DFT results

formula & symmetry & method & reflectivity (450 nm) [%] & reflectivity (550 nm) [%] & reflectivity (633 nm) [%] & reflectivity (650 nm) [%] \\
\hline
intermetallic Rh$_{2}$Zn$_{5}$Ga & Pbam, #55 & r2SCAN meta-GGA & 40 & 42 & 57 & 60 \\